CaMgGa2 (No. 123) / DFT-r2SCAN / n(Ga 4s) per atom summed over filled states 1.5 / occupied Ga 4s band center relative to the Fermi level -5.95 eV / n(Ga 4p) per atom summed over filled states 2.8 / occupied Ga 4p band center relative to the Fermi level -2.34 eV
Ce2Ti2O5Se2 (No. 139) / DFT-r2SCAN / mean atomic volume 16.7 A^3/atom